Mn3Al (Fm-3m)
functional: LDA
remark: not the ground state; doubtful: the run may have ended in a false, metastable or unconverged electronic or spin state
net magnetic moment per formula unit: 1.80 μB

V3CoLi2O10 (Pm)
functional: PBE+U
remark: another spin order may be lower
net magnetic moment per formula unit: 4.0 μB

ZnMn (P4/mmm)
functional: r2SCAN-L
remark: another spin order may be lower
net magnetic moment per formula unit: 3.19 μB

Sc2Dy3Te7 (C2/m)
functional: r2SCAN
remark: 4f moments left out
net magnetic moment per formula unit: 0.00 μB